Crystal & Space group & Method & Elastic stiffness C46 [GPa] \\
\hline
Sr7Mn4O15 & P2_1/c & r2SCAN+U & 2.2 \\